Simulation summary

Mg3MnO4 in #65, temperature: 300 by Boltzmann equation in r²SCAN+U (remark: without scattering by spins) => κl,avg (300 K, phonon BTE, r2SCAN+U) 19.39 W/m-K, lowest directional κL at room temperature (r²SCAN+U) 17 W/m-K, ratio of κph along the most conductive direction to that along the least conductive (300 K, Boltzmann equation, r²SCAN+U) 1.30